DFT results

We ran DFT (r2SCAN) on Sr₃Mn₂WO₉ [No. 164] and found that its states at Fermi level with spin-orbit coupling is 0.03 per eV per atom.